DFT results

- MnPtNi₂N in #123, substitutional vanadium on the manganese site, 1 in 8: GGA-PBEsol (remark: doubtful: it relaxed to a cell whose proportions differ from the given one's by over 8%) near-Fermi-level density of states (DOS, window half-width ≈ 0.4 eV) 0.952 states/eV per atom, DOS spin polarization near EF 2.30 %, M_tot per cell 3.592 μB, largest on-site spin moment 2.737 μB
- Ti₆AuSb in #200, (111) slab: r²SCAN surface energy 1.9 J/m2
- Rb₂CuTaS₄ in #70, CB electrons: r²SCAN with spin–orbit coupling S (900 K, doping 1e+18 cm⁻³) -758 uV/K, S (900 K, doping 1e+19 cm⁻³) -560 uV/K, S (900 K, doping 1e+20 cm⁻³) -361 uV/K, S (900 K, doping 1e+21 cm⁻³) -161 uV/K
- Ir₂InB₂ in #70: r²SCAN B 2p orbital occupancy per atom 2.3, centroid of the occupied B 2p PDOS (EF = 0) -5.04 eV